DFT results

cubic perovskite SrTiO3 / GGA-PBE (remark: doubtful) / hole conductivity effective mass (directional harmonic mean) 1.121 mₑ
rocksalt SrS [Fm-3m, No. 225], -1.2% strain applied along the [111] axis / B3LYP / calculated bandgap 4.20 eV; vs experiment: unstrained SrS (Fm-3m): band gap 4.1 eV (298 K)